DFT results

formula, space group, case, theory, volume at 300 K by SCPH in a learned potential [Å³ per atom]
Li2AgPr3Cl12, P-6, temperature: 300, "PET-OMat, anharmonic (SCPH), at 300 K, on a structure that the potential relaxed and DFT didn't", 23.89